Within r2SCAN meta-GGA, RhSbO4 [I41md] is found to have a CV,m at 50 K of 10.8 J/(mol K), a CV,m at 100 K of 39.0 J/(mol K), a CV,m at 200 K of 81.6 J/(mol K), a CV,m at 298 K of 106.8 J/(mol K), a CV,m at 600 K of 135.6 J/(mol K) and a CV,m at 1000 K of 144.6 J/(mol K).
A (10-10) film of FeGa2Al6 (about 12 Å thick (on the ordered crystal's own axes)) was studied in PBEsol+DMFT, where its electronic specific-heat coefficient γ equals 19.674 mJ/(mol K²).
VPd8In2 [C2/m] was studied in r2SCAN meta-GGA, where its energy above the hull (EAH) equals 67 meV atom⁻¹, its cohesive energy of the solid equals 4.23 eV per atom, its N(EF) equals 0.48 per eV per atom, its unrenormalised electronic heat capacity coefficient equals 12.5 mJ/(mol K²) and its density ρ equals 10.89 g cm⁻³.
Within PBEsol+DMFT, LaNiZnGa [R3m] is found to have an electronic specific-heat coefficient γ of 11.036 mJ/(mol K²).
Within r2SCAN+rVV10, InSnBi [R3m] is found to have an energy above the hull (EAH) of 111 meV atom⁻¹, a cohesive energy of the solid of 2.80 eV per atom, a N(EF) of 0.44 per eV per atom, an unrenormalised electronic heat capacity coefficient of 3.12 mJ/(mol K²), a density ρ of 7.95 g cm⁻³ and a formation enthalpy with spin-orbit coupling of 0.087 eV per atom.
LaNb2Al4 [I4/mmm] was studied in r2SCAN meta-GGA, where its energy above the hull (EAH) equals 64 meV atom⁻¹, its cohesive energy of the solid equals 4.85 eV per atom, its N(EF) equals 0.89 per eV per atom, its unrenormalised electronic heat capacity coefficient equals 14.77 mJ/(mol K²) and its density ρ equals 5.29 g cm⁻³.
Within PBEsol+DMFT, Ti2ZnN [R-3m] is found to have an electronic specific-heat coefficient γ of 8.484 mJ/(mol K²).
Within r2SCAN meta-GGA, NiAl with 4 of 10 Ni atoms replaced by Au (remark: it fails the test of stability) is found to have a relative formation volume of -8.07 %, a ΔfH of -0.502 eV/atom and an energy relative to the lowest-energy decomposition products of 0.066 eV/atom.